DFT results

formula & space group & functional & result \\
\hline
Ba$_{4}$HfIr$_{3}$O$_{12}$ & No. 166 & r²SCAN & mean atoms-in-molecules (AIM) charge on Ba 1.62 e; mean atoms-in-molecules (AIM) charge on Hf 2.65 e; mean atoms-in-molecules (AIM) charge on Ir 1.66 e; mean atoms-in-molecules (AIM) charge on O -1.18 e \\
AgAl$_{3}$Ge$_{2}$Mg$_{3}$ & No. 189 & r²SCAN & mean atoms-in-molecules (AIM) charge on Mg 1.60 e; mean atoms-in-molecules (AIM) charge on Ag -2.98 e; mean atoms-in-molecules (AIM) charge on Al 1.19 e; mean atoms-in-molecules (AIM) charge on Ge -2.69 e \\
Cl$_{8}$InNa$_{5}$ & No. 65 & r2SCAN+rVV10 & mean atoms-in-molecules (AIM) charge on Na 0.88 e; mean atoms-in-molecules (AIM) charge on In 1.73 e; mean atoms-in-molecules (AIM) charge on Cl -0.77 e \\
Ca2Mg3Cu2Ga & Cm & r²SCAN & mean atoms-in-molecules (AIM) charge on Ca 1.29 e; mean atoms-in-molecules (AIM) charge on Mg 1.03 e; mean atoms-in-molecules (AIM) charge on Cu -1.84 e; mean atoms-in-molecules (AIM) charge on Ga -2.00 e \\
CsI$_{2}$Rb & No. 123 & r2SCAN+rVV10 & mean atoms-in-molecules (AIM) charge on Cs 0.80 e; mean atoms-in-molecules (AIM) charge on Rb 0.83 e; mean atoms-in-molecules (AIM) charge on I -0.81 e \\
BaGa$_{2}$Pt$_{2}$Sc & No. 164 & r²SCAN & mean atoms-in-molecules (AIM) charge on Ba 1.30 e; mean atoms-in-molecules (AIM) charge on Sc 1.65 e; mean atoms-in-molecules (AIM) charge on Pt -1.59 e; mean atoms-in-molecules (AIM) charge on Ga 0.11 e \\
GaIrSnSr & No. 160 & r²SCAN & mean atoms-in-molecules (AIM) charge on Sr 1.39 e; mean atoms-in-molecules (AIM) charge on Ir -1.53 e; mean atoms-in-molecules (AIM) charge on Ga 0.13 e; mean atoms-in-molecules (AIM) charge on Sn 0.02 e \\
PdRhSb & No. 129 & r²SCAN & mean atoms-in-molecules (AIM) charge on Rh -0.37 e; mean atoms-in-molecules (AIM) charge on Pd -0.19 e; mean atoms-in-molecules (AIM) charge on Sb 0.57 e \\
Au$_{2}$BaSnTe$_{4}$ & No. 23 & r2SCAN+rVV10 & mean atoms-in-molecules (AIM) charge on Ba 1.47 e; mean atoms-in-molecules (AIM) charge on Au -0.25 e; mean atoms-in-molecules (AIM) charge on Sn 0.79 e; mean atoms-in-molecules (AIM) charge on Te -0.44 e \\
GaHfRuSc & No. 99 & r²SCAN & mean atoms-in-molecules (AIM) charge on Sc 1.49 e; mean atoms-in-molecules (AIM) charge on Hf 1.40 e; mean atoms-in-molecules (AIM) charge on Ru -1.73 e; mean atoms-in-molecules (AIM) charge on Ga -1.17 e \\
Au$_{7}$Pt$_{2}$ & No. 189 & r²SCAN & mean atoms-in-molecules (AIM) charge on Pt -0.11 e; mean atoms-in-molecules (AIM) charge on Au 0.03 e \\
Cl$_{6}$KLi$_{2}$V & No. 148 & r2SCAN+U+rVV10 & mean atoms-in-molecules (AIM) charge on K 0.88 e; mean atoms-in-molecules (AIM) charge on Li 0.91 e; mean atoms-in-molecules (AIM) charge on V 1.80 e; mean atoms-in-molecules (AIM) charge on Cl -0.75 e \\
BaNpRb$_{2}$Se$_{4}$ & No. 10 & r2SCAN+rVV10 & mean atoms-in-molecules (AIM) charge on Rb 0.79 e; mean atoms-in-molecules (AIM) charge on Ba 1.41 e; mean atoms-in-molecules (AIM) charge on Np 1.94 e; mean atoms-in-molecules (AIM) charge on Se -1.23 e \\
La$_{2}$Pd$_{6}$Sn & No. 164 & r²SCAN & mean atoms-in-molecules (AIM) charge on La 1.59 e; mean atoms-in-molecules (AIM) charge on Pd -0.59 e; mean atoms-in-molecules (AIM) charge on Sn 0.38 e \\
AgCuF$_{6}$Zn & No. 15 & r2SCAN+U & mean atoms-in-molecules (AIM) charge on Ag 1.29 e; mean atoms-in-molecules (AIM) charge on Cu 1.45 e; mean atoms-in-molecules (AIM) charge on Zn 1.53 e; mean atoms-in-molecules (AIM) charge on F -0.71 e \\
As$_{6}$Eu$_{2}$O$_{11}$ & No. 1 & r²SCAN & mean atoms-in-molecules (AIM) charge on Eu 1.75 e; mean atoms-in-molecules (AIM) charge on As 1.71 e; mean atoms-in-molecules (AIM) charge on O -1.25 e \\
Cs$_{3}$NaTe$_{6}$Th$_{2}$ & No. 12 & r2SCAN+rVV10 & mean atoms-in-molecules (AIM) charge on Cs 0.76 e; mean atoms-in-molecules (AIM) charge on Na 0.86 e; mean atoms-in-molecules (AIM) charge on Th 2.06 e; mean atoms-in-molecules (AIM) charge on Te -1.21 e \\
BiIrS & No. 198 & r²SCAN & mean atoms-in-molecules (AIM) charge on Bi 0.78 e; mean atoms-in-molecules (AIM) charge on Ir -0.17 e; mean atoms-in-molecules (AIM) charge on S -0.61 e \\
CuO$_{6}$Ta$_{2}$ & No. 2 & r2SCAN+U & mean atoms-in-molecules (AIM) charge on Cu 1.31 e; mean atoms-in-molecules (AIM) charge on Ta 2.97 e; mean atoms-in-molecules (AIM) charge on O -1.21 e \\
Gd$_{3}$Li$_{4}$Pb$_{4}$ & No. 71 & r²SCAN & mean atoms-in-molecules (AIM) charge on Li 0.84 e; mean atoms-in-molecules (AIM) charge on Gd 1.42 e; mean atoms-in-molecules (AIM) charge on Pb -1.90 e \\
As$_{2}$Cu$_{3}$Na$_{2}$Rb & No. 166 & r²SCAN & mean atoms-in-molecules (AIM) charge on Rb 0.72 e; mean atoms-in-molecules (AIM) charge on Na 0.83 e; mean atoms-in-molecules (AIM) charge on Cu -0.06 e; mean atoms-in-molecules (AIM) charge on As -1.09 e \\
BrF$_{2}$K$_{2}$Na & No. 123 & r²SCAN & mean atoms-in-molecules (AIM) charge on K 0.86 e; mean atoms-in-molecules (AIM) charge on Na 0.89 e; mean atoms-in-molecules (AIM) charge on Br -0.85 e; mean atoms-in-molecules (AIM) charge on F -0.88 e \\
C$_{7}$H$_{15}$F$_{6}$N$_{2}$O$_{2}$P & No. 4 & r2SCAN+rVV10 & mean atoms-in-molecules (AIM) charge on C 0.47 e; mean atoms-in-molecules (AIM) charge on H 0.15 e; mean atoms-in-molecules (AIM) charge on P 3.99 e; mean atoms-in-molecules (AIM) charge on O -1.15 e; mean atoms-in-molecules (AIM) charge on N -1.13 e; mean atoms-in-molecules (AIM) charge on F -0.83 e \\
AuInLaPt & No. 216 & r²SCAN & mean atoms-in-molecules (AIM) charge on La 1.60 e; mean atoms-in-molecules (AIM) charge on Pt -1.20 e; mean atoms-in-molecules (AIM) charge on Au -0.89 e; mean atoms-in-molecules (AIM) charge on In 0.49 e \\